HSE06+D3 predicts that C$_{16}$H$_{48}$Ge$_{4}$Ga$_{2}$P$_{2}$ [P$\bar{1}$] has a cell volume V (72 atoms) of 724.6 Å³.
r²SCAN+rVV10 gives BrCl$_{6}$Rb$_{2}$Sb [P$\bar{1}$] a cell volume V (Z = 1) of 337.7 Å³ and a volume per atom of 33.77 Å³.